Calculated properties

compound	space group	method	number of electrons in occupied 2p states per O atom	occupied O 2p band center relative to the valence band maximum [eV]	number of electrons in occupied 3p states per S atom	occupied S 3p band center relative to the valence band maximum [eV]
C14H18CdO12S2	P-1	r2SCAN+rVV10	4.8	-4.04	2.4	-4.95